| crystal | space group | theory | result |
|---|---|---|---|
| cubic Laves phase YCo2 | Fd-3m | MACE-MPA-0 (machine-learned potential) | conventional cell volume (24 atoms) 369.8 Å³ |
| As6S2Te7 | C2/m | MACE-MPA-0+D3(BJ) (machine-learned potential) | unit-cell volume 767.9 Å³; number of atoms in the cell 30; volume per atom 25.60 Å³ |
| GaAl4As2Sb3 | I-4m2 | r2SCAN meta-GGA | cell volume V 534.1 Å³; number of formula units Z 2 |
| NbO2 (niobium dioxide) | I41/a | DFT (PBEsol) | cell volume V (48 atoms) 553.3 Å³; volume per atom 11.53 Å³ |
| lanthanum bismuth selenide La3Bi2Se | Immm | PET-OMAD-S (machine-learned potential) | cell volume V 393.9 Å³; number of atoms in the cell 12 |
| cesium molybdenum bromide Cs2MoBr6 | Fm-3m | r2SCAN meta-GGA | unit cell volume 1263 Å³; number of atoms in the cell 36; volume per atom 35.09 Å³ |
| intermetallic LuIn | P4/mmm | r2SCAN meta-GGA | volume of the unit cell 49.08 Å³; number of formula units Z 1 |
| rock-salt lead telluride | Fm-3m | DFT (PBEsol) | volume of the unit cell (8 atoms) 267.5 Å³ |
| BaSiS3 | C2/m | HSE06 hybrid DFT | unit cell volume (Z = 4) 513.5 Å³ |
| thallium manganese uranium selenide Tl2MnU2Se6 | C2/m | r2SCAN+rVV10 | unit-cell volume 658.0 Å³; number of atoms in the cell 22 |
| Zr4W3Re5 | Pm | r2SCAN meta-GGA | unit-cell volume (12 atoms) 213.6 Å³ |
| sodium barium silicide Na2BaSi4 | Ima2 | PET-OMat-S (machine-learned potential) | volume of the conventional unit cell 1501 Å³; number of formula units Z 8; volume per atom 26.80 Å³ |